DFT results

We ran DFT-LDA on MnPt7 (space group R-3m) and found that its net magnetic moment is 0.00 μB per formula unit. When cesium potassium silver phosphide (CsK<sub>2</sub>Ag<sub>3</sub>P<sub>2</sub>) (space group R-3m) is calculated with r²SCAN+rVV10, the net magnetic moment is 0.00 μB per formula unit. We ran DFT (PBEsol) on LaNi2P2 (space group I4/mmm) and found that its net magnetic moment is 0.00 μB per formula unit. When sodium lithium neptunium oxide (NaLi<sub>3</sub>NpO<sub>5</sub>) (space group Cm) is calculated with HISS (remark: another spin order may be lower), the net magnetic moment is 1.0 μB per formula unit.